First-principles data

Compound  Space group  Theory  Result
InGaS3  C2/m  GGA-PBE  cell volume (20 atoms) 451.4 Å³
Cd2SnRb2Te4  No. 12  r2SCAN meta-GGA  cell volume 664.2 Å³; number of atoms in the cell 18
Bi4SeTe5  No. 10  PBE+D3(BJ)  cell volume 328.2 Å³; number of atoms in the cell 10
ReFeB2  Amm2  SevenNet-l3i5 (machine-learned potential)  cell volume (8 atoms) 73.29 Å³
SnCd4Ca5  No. 123  MACE-MPA-0 (machine-learned potential)  cell volume (Z = 1) 285.2 Å³
MnNiTe  R3m  GGA-PBEsol  cell volume (hexagonal axes, 9 atoms) 153.6 Å³
WTi2Si2  No. 127  r2SCAN meta-GGA  cell volume 146.6 Å³; number of formula units Z 2; volume per atom 14.66 Å³
TiLi2O3  No. 12  r2SCAN+rVV10  cell volume 208.8 Å³; number of formula units Z 4
Ta2Bi2O7  No. 227  r2SCAN meta-GGA  cell volume (88 atoms) 1224 Å³
B4PAsSb2  No. 160  GGA-PBEsol  cell volume (hexagonal axes) 363.4 Å³; number of atoms in the cell 24; volume per atom 15.14 Å³
GaNiTe2  No. 139  r2SCAN+rVV10  cell volume 183.4 Å³; number of formula units Z 2; volume per atom 22.93 Å³
Be3Mg2Si  No. 194  r2SCAN meta-GGA  cell volume 152.8 Å³; number of formula units Z 2; volume per atom 12.73 Å³
Ti4CN3  No. 47  GGA-PBEsol  cell volume 75.55 Å³; number of atoms in the cell 8; volume per atom 9.444 Å³
CdSnPbTe3  No. 44  PET-OMat-S (machine-learned potential)  cell volume (12 atoms) 389.7 Å³
Ni4Ge3P9  No. 146  r2SCAN meta-GGA  cell volume (hexagonal axes) 739.7 Å³; number of formula units Z 3
TlNaGeF6  No. 216  PET-MAD-S 1.6 (machine-learned potential)  cell volume 565.4 Å³; number of formula units Z 4
ZnHg5STe5  No. 156  GGA-PBEsol  cell volume 382.3 Å³; number of formula units Z 1; volume per atom 31.86 Å³
Sb4S3Te3  P2/m  MACE-MPA-0+D3(BJ) (machine-learned potential)  cell volume 277.2 Å³; number of atoms in the cell 10
stannite SnZnAg2S4  -  GGA-PBE  cell volume 376.8 Å³; number of atoms in the cell 16
Al3GaSc2N6  No. 8  PET-OMAD-S+D3(BJ) (machine-learned potential)  cell volume 223.8 Å³; number of formula units Z 2
Sc3BSe6  No. 157  r2SCAN+rVV10  cell volume (10 atoms) 226.2 Å³; volume per atom 22.62 Å³
Al2Au2CaSr  No. 164  r2SCAN meta-GGA  cell volume (6 atoms) 141.9 Å³
Sn2As2Se  No. 166  rev-vdW-DF2  cell volume (hexagonal axes) 362.1 Å³; number of atoms in the cell 15; volume per atom 24.14 Å³
Sn3PdLa3  No. 12  r2SCAN meta-GGA  cell volume 813.7 Å³; number of formula units Z 4
ZnPt5Pd2  No. 139  r2SCAN meta-GGA  cell volume (16 atoms) 238.6 Å³
Al4GaBAs6  No. 8  r2SCANh+SOC  cell volume (Z = 2) 507.3 Å³; volume per atom 21.14 Å³
VTaSc6O2  No. 225  r2SCAN+rVV10  cell volume 688.0 Å³; number of formula units Z 4
Bi2Sr5OTe  No. 123  PET-OMat-S (machine-learned potential)  cell volume 306.7 Å³; number of atoms in the cell 9
AuCuCe2O2S2  No. 11  GGA-PBEsol  cell volume (16 atoms) 256.9 Å³; volume per atom 16.05 Å³
PdCa27C26Se9  No. 156  B3LYP  cell volume (Z = 1) 1255 Å³
AgBaBr3  No. 12  r2SCAN meta-GGA  cell volume (20 atoms) 682.7 Å³
CdCl2  No. 166  PBE+D3(BJ)  cell volume (hexagonal axes) 225.1 Å³; number of formula units Z 3; volume per atom 25.01 Å³